C$_{22}$I$_{14}$ (space group C2/m, monoclinic)
functional: rVV10
cell volume: 1703 Å³
number of formula units Z: 2